r2SCAN gives TlAtBr<sub>2</sub> in R-3m an E<sub>g</sub> (r2SCAN, no SOC) of 1.52 eV. PBEsol+DMFT gives Rh<sub>2</sub>Ni<sub>12</sub>CuAg in Cmmm a theoretical E<sub>g</sub> of 0.0 eV.